First-principles data

Si₃Se₄ (Pbam) was studied in vdW-DF3-opt1 (remark: doubtful: it relaxed to a cell whose proportions differ from the given one's by over 8%), where its unit cell volume (14 atoms) equals 294.3 Å³ and its volume per atom equals 21.02 Å³. Bi₈Se₃ (R3̄m) was studied in r2SCAN+rVV10, where its volume of the conventional unit cell (hexagonal axes, Z = 3) equals 1072 Å³. CaLa₄Mg₅ (P4/mmm) was studied in r2SCAN, where its volume of the unit cell equals 315.7 Å³ and its number of atoms in the cell equals 10. Mn5Ge2 (C2/c) was studied in PBEsol (remark: doubtful), where its unit cell volume equals 326.3 Å³, its number of formula units Z equals 4 and its volume per atom equals 11.65 Å³. LiCa2LaTi4O12 (I4/mmm) was studied in LDA, where its volume of the unit cell (40 atoms) equals 445.0 Å³. MgIn2Te4 (I-4) was studied in AM05, where its unit-cell volume equals 492.8 Å³ and its number of formula units Z equals 2. Within r2SCAN+U+rVV10, MnNbCl6 (C2/c) is found to have a conventional cell volume of 794.6 Å³, a number of atoms in the cell of 32 and a volume per atom of 24.83 Å³. Within PET-MAD-S 1.6 (machine-learned potential), K₂CdSiS₃Te (Cm) is found to have a unit cell volume of 459.8 Å³ and a number of formula units Z of 2.